First-principles data

Electrons in CdCl2-type CdBr2 in R-3m was studied in HSE06 + SOC, where its Seebeck coefficient at 300 K (doping 1e+18 per cm³) equals -330 μV/K, its Seebeck coefficient at 300 K (doping 1e+19 per cm³) equals -149 μV/K and its Seebeck coefficient at 300 K (doping 1e+20 per cm³) equals -40 μV/K.

N-type conduction in PdSi3P2 in P1 was studied in r2SCAN + SOC (remark: The undoped crystal's own electrons and holes change the coefficient by 10 μV/K or more up to 10¹⁸ per cm³ at 300 K, up to 10¹⁹ at 600 K and up to 10²⁰ at 900 K, and the second set's often at heavier doping and lower temperature too. Those values hang on the gap, and on giving electrons and holes the same relaxation time. r2SCAN usually makes a gap too narrow. HSE06 gives these bands a gap of 0.35 eV), where its Seebeck coefficient at 300 K (doping 1e+18 per cm³) equals -158 μV/K, its Seebeck coefficient at 300 K (doping 1e+19 per cm³) equals -158 μV/K and its Seebeck coefficient at 300 K (doping 1e+20 per cm³) equals -49 μV/K.

Within r2SCAN + SOC, n-type conduction in CaBi2O4 in C2/m is found to have a Seebeck coefficient at 300 K (doping 1e+18 per cm³) of -430 μV/K, a Seebeck coefficient at 300 K (doping 1e+19 per cm³) of -237 μV/K and a Seebeck coefficient at 300 K (doping 1e+20 per cm³) of -82 μV/K.

N-type conduction in Mg2InSbO6 in R3 was studied in HSE06 + SOC, where its Seebeck coefficient at 300 K (doping 1e+18 per cm³) equals -351 μV/K, its Seebeck coefficient at 300 K (doping 1e+19 per cm³) equals -166 μV/K and its Seebeck coefficient at 300 K (doping 1e+20 per cm³) equals -47 μV/K.

Hole carriers in CaMgNiH4 in P213 was studied in HSE06 + SOC, where its Seebeck coefficient at 300 K (doping 1e+18 per cm³) equals 728 μV/K, its Seebeck coefficient at 300 K (doping 1e+19 per cm³) equals 530 μV/K, its Seebeck coefficient at 300 K (doping 1e+20 per cm³) equals 332 μV/K and its Seebeck coefficient at 300 K (doping 1e+21 per cm³) equals 140 μV/K.

Within HSE06 + SOC, n-type conduction in Sr2SnO4 in P42/ncm is found to have a Seebeck coefficient at 300 K (doping 1e+18 per cm³) of -371 μV/K, a Seebeck coefficient at 300 K (doping 1e+19 per cm³) of -184 μV/K and a Seebeck coefficient at 300 K (doping 1e+20 per cm³) of -55 μV/K.

N-type conduction in In6S7 in P21/m was studied in HSE06 + SOC, where its Seebeck coefficient at 300 K (doping 1e+18 per cm³) equals -395 μV/K, its Seebeck coefficient at 300 K (doping 1e+19 per cm³) equals -212 μV/K, its Seebeck coefficient at 300 K (doping 1e+20 per cm³) equals -102 μV/K and its Seebeck coefficient at 300 K (doping 1e+21 per cm³) equals -30 μV/K.

Within r2SCAN + SOC, n-type conduction in SrLaI4 in C2/c (remark: The undoped crystal's own electrons and holes change the coefficient by 10 μV/K or more up to 10²⁰ per cm³ at 300 K, up to 10²⁰ at 600 K and up to 10²¹ at 900 K, and the second set's often at heavier doping and lower temperature too. Those values, of which some even have their sign reversed, hang on the overlap, and on giving electrons and holes the same relaxation time. r2SCAN can close a real gap) is found to have a Seebeck coefficient at 300 K (doping 1e+20 per cm³) of -26 μV/K and a Seebeck coefficient at 300 K (doping 1e+21 per cm³) of 32 μV/K.

Within r2SCAN + SOC, hole carriers in Heusler Ru2VGa (remark: The undoped crystal's own electrons and holes change the coefficient by 10 μV/K or more up to 10²¹ per cm³ at 300 K, up to 10²¹ at 600 K and up to 10²¹ at 900 K, and the second set's often at heavier doping and lower temperature too. Those values hang on the overlap, and on giving electrons and holes the same relaxation time. HSE06 gives these bands no gap) is found to have a Seebeck coefficient at 300 K (doping 1e+18 per cm³) of 1 μV/K, a Seebeck coefficient at 300 K (doping 1e+19 per cm³) of 1 μV/K, a Seebeck coefficient at 300 K (doping 1e+20 per cm³) of 1 μV/K and a Seebeck coefficient at 300 K (doping 1e+21 per cm³) of 5 μV/K.

Within r2SCAN + SOC, n-type conduction in BiGaCl4 in C2/c is found to have a Seebeck coefficient at 300 K (doping 1e+18 per cm³) of -588 μV/K, a Seebeck coefficient at 300 K (doping 1e+19 per cm³) of -390 μV/K, a Seebeck coefficient at 300 K (doping 1e+20 per cm³) of -197 μV/K and a Seebeck coefficient at 300 K (doping 1e+21 per cm³) of -44 μV/K.

N-type conduction in Ag2HgSiTeS3 in Cm was studied in HSE06 + SOC, where its Seebeck coefficient at 300 K (doping 1e+18 per cm³) equals -294 μV/K, its Seebeck coefficient at 300 K (doping 1e+19 per cm³) equals -121 μV/K and its Seebeck coefficient at 300 K (doping 1e+20 per cm³) equals -36 μV/K.

Within r2SCAN + SOC, n-type conduction in InGa3O6 in P-1 is found to have a Seebeck coefficient at 300 K (doping 1e+18 per cm³) of -315 μV/K, a Seebeck coefficient at 300 K (doping 1e+19 per cm³) of -137 μV/K and a Seebeck coefficient at 300 K (doping 1e+20 per cm³) of -36 μV/K.

Within r2SCAN + SOC, n-type conduction in Cu(C4H4N2)(SCN) in P21 (remark: The undoped crystal's own electrons and holes change the coefficient by 10 μV/K or more up to 10¹⁸ per cm³ at 900 K, and the second set's often at heavier doping and lower temperature too. Those values hang on the gap, and on giving electrons and holes the same relaxation time. r2SCAN usually makes a gap too narrow. HSE06 gives these bands a gap of 2.49 eV; The electrons are so heavy that they may hop rather than move in bands, which the calculation assumes) is found to have a Seebeck coefficient at 300 K (doping 1e+18 per cm³) of -755 μV/K, a Seebeck coefficient at 300 K (doping 1e+19 per cm³) of -557 μV/K, a Seebeck coefficient at 300 K (doping 1e+20 per cm³) of -359 μV/K and a Seebeck coefficient at 300 K (doping 1e+21 per cm³) of -169 μV/K.

Electrons in Hf2ZrNiPd3As4 in Pm was studied in r2SCAN + SOC (remark: The undoped crystal's own electrons and holes change the coefficient by 10 μV/K or more up to 10²¹ per cm³ at 300 K, up to 10²¹ at 600 K and up to 10²¹ at 900 K, and the second set's often at heavier doping and lower temperature too. Those values hang on the overlap, and on giving electrons and holes the same relaxation time. r2SCAN can close a real gap. HSE06 gives these bands no gap), where its Seebeck coefficient at 300 K (doping 1e+18 per cm³) equals -5 μV/K, its Seebeck coefficient at 300 K (doping 1e+19 per cm³) equals -6 μV/K, its Seebeck coefficient at 300 K (doping 1e+20 per cm³) equals -10 μV/K and its Seebeck coefficient at 300 K (doping 1e+21 per cm³) equals -23 μV/K.

Within r2SCAN + SOC, hole carriers in Cu2MgSn3S8 in R-3m (remark: The undoped crystal's own electrons and holes change the coefficient by 10 μV/K or more up to 10¹⁸ per cm³ at 600 K and up to 10¹⁹ at 900 K, and the second set's often at heavier doping and lower temperature too. Those values, of which some even have their sign reversed, hang on the gap, and on giving electrons and holes the same relaxation time. r2SCAN usually makes a gap too narrow. HSE06 gives these bands a gap of 1.40 eV) is found to have a Seebeck coefficient at 300 K (doping 1e+18 per cm³) of 716 μV/K, a Seebeck coefficient at 300 K (doping 1e+19 per cm³) of 518 μV/K, a Seebeck coefficient at 300 K (doping 1e+20 per cm³) of 321 μV/K and a Seebeck coefficient at 300 K (doping 1e+21 per cm³) of 131 μV/K.

N-type conduction in Ti3GaC2 in P63/mmc was studied in r2SCAN + SOC (remark: The undoped crystal's own electrons and holes change the coefficient by 10 μV/K or more up to 10²¹ per cm³ at 300 K, up to 10²¹ at 600 K and up to 10²¹ at 900 K, and the second set's often at heavier doping and lower temperature too. Those values, of which some even have their sign reversed, hang on the overlap, and on giving electrons and holes the same relaxation time. r2SCAN can close a real gap. HSE06 gives these bands no gap), where its Seebeck coefficient at 300 K (doping 1e+18 per cm³) equals 13 μV/K, its Seebeck coefficient at 300 K (doping 1e+19 per cm³) equals 13 μV/K, its Seebeck coefficient at 300 K (doping 1e+20 per cm³) equals 13 μV/K and its Seebeck coefficient at 300 K (doping 1e+21 per cm³) equals 13 μV/K.